Computed values

Formula  Space group  Method  V/N [A^3/atom]
SrPd$_2$In  R-3m  DFT (r2SCAN)  24.0
SrSb$_2$Te$_4$  Cmcm  r2SCAN+rVV10  34.0